1. Ba<sub>2</sub>F<sub>2</sub>O<sub>2</sub> (C2/m): r2SCAN meta-GGA atomic volume 18.0 Å^3/atom
2. O<sub>4</sub>PtSn (P2<sub>1</sub>2<sub>1</sub>2), temperature: 300: r2SCAN meta-GGA r2SCAN BTE lattice thermal conductivity along c at 300 K 21.03 W/(m·K)
3. AgCl<sub>6</sub>Cs<sub>2</sub>Sb double perovskite (Fm-3m), holes: r2SCAN + SOC thermoelectric power (TEP) at 900 K with doping of 1e+18 per cubic centimetre 659 μV K⁻¹, thermoelectric power (TEP) at 900 K with doping of 1e+19 per cubic centimetre 461 μV K⁻¹, thermoelectric power (TEP) at 900 K with doping of 1e+20 per cubic centimetre 265 μV K⁻¹, thermoelectric power (TEP) at 900 K with doping of 1e+21 per cubic centimetre 80 μV K⁻¹
4. CaNiSi<sub>2</sub> (Cmcm): r2SCAN meta-GGA density of states at the Fermi level 0.39 per eV per atom
5. Sr2CaPt4Sn3 (P-4m2): r2SCAN meta-GGA E<sub>f</sub> -0.88 eV atom⁻¹
6. CoFeIrNi (Pmmm): r2SCAN meta-GGA rigidity modulus 91.9 GPa, Young's modulus E 242 GPa, Poisson's ratio 0.32, crystallographic density D<sub>x</sub> 12.6 g cm⁻³, K 218 GPa, universal anisotropic index 2.0
7. MnBr<sub>2</sub>·4H<sub>2</sub>O (P2<sub>1</sub>/c): r2SCAN+U+rVV10 average atomic basin volume of manganese from Bader analysis 10.8 Å^3, average atomic basin volume of oxygen from Bader analysis 17.1 Å^3, average atomic basin volume of hydrogen from Bader analysis 2.1 Å^3, average atomic basin volume of bromine from Bader analysis 36.2 Å^3
8. Ag<sub>2</sub>Ba<sub>3</sub>Sb<sub>4</sub> (C2/m): r2SCAN+rVV10 rigidity modulus 18.9 GPa, Young's modulus E 48.9 GPa, Poisson's ratio 0.29, crystallographic density D<sub>x</sub> 6.26 g cm⁻³, K 37.3 GPa, universal anisotropic index 0.73
9. Be3MgS3Se (P3m1): HSE06 hybrid DFT (remark: without LO-TO splitting) maximum zone-center phonon frequency (no LO-TO splitting) 638 cm-1
10. MnO<sub>4</sub>S (Pmn2<sub>1</sub>), T = 300 K: r2SCAN+U phonon thermal conductivity in the a direction inside one 100 nm grain 2.3 W/(m·K), intragrain lattice thermal conductivity along b for a grain size of 100 nm 2.1 W/(m·K), c-axis κ<sub>ph</sub> within one 100 nm crystallite 2.4 W/(m·K)
11. Cl<sub>2</sub>H<sub>6</sub>MgN<sub>2</sub> (C2/m), Li incorporated on the Mg sublattice (LiMg): r2SCAN+rVV10 with HSE06 band edges (remark: The perfect crystal gains by a distortion that a defect or a carrier set off in another calculation, so it is probably unstable at 0 K, and these numbers are for the undistorted form) acceptor ionization energy (0/-1) 1.09 eV, (0/-1) level's depth below the conduction band minimum 5.28 eV
12. P63/mmc C(0001) on Pnnm FeP2(010): r2SCAN+rVV10 with HSE06 band edges (remark: this method failed a lab check: a barrier's change between two metals on one substrate) Schottky barrier to the conduction band 0.38 eV, Schottky barrier to the valence band 1.23 eV
13. N<sub>4</sub>Ti<sub>4</sub>V (I4/m): r2SCAN meta-GGA net spin moment 0.15 μ_B/atom
14. Al<sub>3</sub>CuIr<sub>4</sub> (P4/mmm): GGA-PBEsol E<sub>f</sub> -0.66 eV atom⁻¹
15. IrO<sub>8</sub>Ru<sub>3</sub> (Immm), T = 300 K: r2SCAN meta-GGA third- to second-order force ratio F<sub>3</sub>/F<sub>2</sub> in percent at classical thermal displacements 12, four-phonon percentage of the total scattering rate of heat-carrying phonons 3, percentage contribution of tunneling to thermal conductivity 0.00
16. Ag3At2Cl (Imm2): r2SCAN+rVV10 ΔE(VB1–VB2) 0.74 eV
17. BiSc<sub>5</sub>Se<sub>4</sub>(001) surface (Immm), 9.7 Å thick layer: r2SCAN+SOC surface energy per unit area 0.91 J m-2
18. Fm-3m Al(111) on Fm-3m Rb2S(111): r2SCAN+rVV10 (remark: this method failed a lab check: work of separation) separation work 0.420 J m-2
19. Al<sub>2</sub>CoSe<sub>4</sub> (R-3m): r2SCAN+rVV10 shifted to the HSE06 gap computed optical absorption onset relative to E<sub>g</sub> 0.37 eV, lowest photon energy with direct absorption coefficient α<sub>dir</sub> ≥ 10 μm⁻¹ 3.19 eV, α<sub>dir</sub>(589 nm) 0.42 per μm, ideal solar cell efficiency for a 0.5 μm thick absorber with direct absorption only 15.9 %
20. InNb<sub>6</sub>Si (Pm-3): r2SCAN meta-GGA rigidity modulus 57.8 GPa, Young's modulus E 156 GPa, Poisson's ratio 0.35, crystallographic density D<sub>x</sub> 8.24 g cm⁻³, K 173 GPa, universal anisotropic index 0.53
21. Al<sub>2</sub>Au<sub>5</sub>Ca (Immm): r2SCAN meta-GGA zz component of the Ca electric-field-gradient tensor in its principal axis system 1.80 ×10²¹ V/m², quadrupole asymmetry parameter for calcium 0.69, magnitude of the Ca quadrupole coupling constant 1.78 MHz, highest Ca NQR frequency 0.362 MHz, zz component of the Al electric-field-gradient tensor in its principal axis system 2.81 ×10²¹ V/m², quadrupole asymmetry parameter for aluminum 0.54
22. MnRhSi (P-62m): r2SCAN meta-GGA mean ε2 over 800–2500 nm (interband only, no Drude term) 25
23. Fe<sub>2</sub>RhSe<sub>4</sub> (C2/m): HSE06 hybrid DFT computed electronic band gap 0.00 eV
24. Bi<sub>2</sub>La<sub>3</sub>Te (Immm): r2SCAN meta-GGA ħω_p (r²SCAN) 3.25 eV, ρ(300 K) for 8 nm × 8 nm wire from r2SCAN 48.4 uOhm cm, electron-phonon resistivity at 77 K in the Ziman approximation 5.35 uOhm cm, electron transport lifetime τ<sub>tr</sub> at 300 K (Drude model, r2SCAN) 17.3 fs, phonon-limited (1/ρ)(dρ/dT) at T = 300 K from r2SCAN 0.346 % per K, r2SCAN electrical resistivity anisotropy ratio (max/min) 1.06
25. AlBrCl<sub>4</sub>Sb<sub>2</sub>Te<sub>2</sub> (C2/c): r2SCAN+rVV10 electron effective mass m* 0.23 m_0
26. Bi<sub>2</sub>Ca<sub>8</sub>Rh (C2/m): r2SCAN meta-GGA intraband plasma frequency 1.69 eV, √⟨v_F²⟩ 3.04 ×10⁵ m/s, resistivity–mean free path product (ρλ) 56.8 ×10⁻¹⁶ Ω m², minimum plasma energy ħω_p 1.27 eV, max. plasma freq. 2.15 eV, ρ<sub>0λ</sub> along the best axis 37.2 ×10⁻¹⁶ Ω m²
27. CsTlAg2Br6 (R3): r2SCAN+rVV10 electron effective mass m* 0.46 m_0
28. Ca<sub>2</sub>MgO<sub>8</sub>RaSi<sub>2</sub> (P-3): HSE06 hybrid DFT computed electronic band gap 6.67 eV
29. Zn4AtI7 (Cm): DFT-LDA (remark: doubtful) electron effective mass m* 0.33 m_0
30. Bi<sub>3</sub>InLa (P2<sub>1</sub>/m): r2SCAN+rVV10 zz component of the La electric-field-gradient tensor in its principal axis system 3.33 ×10²¹ V/m², quadrupole asymmetry parameter for lanthanum 0.76, magnitude of the La quadrupole coupling constant 16.6 MHz, highest La NQR frequency 3.34 MHz, zz component of the In electric-field-gradient tensor in its principal axis system 7.22 ×10²¹ V/m², quadrupole asymmetry parameter for indium 0.69
31. Zn2P2S7 (C2): r2SCAN meta-GGA hole effective mass m<sub>h</sub>* at 3° from the (001) normal 1.3 m_0, valence-band hole effective mass at an angle of 3° to a 2.4 m_0, effective hole mass parallel to b 2.8 m_0
32. Pt<sub>3</sub>TaZn<sub>2</sub> (P4/mmm): GGA-PBEsol lowest ω<sub>opt</sub>(Γ) (< 0 if imaginary) 60.13 cm-1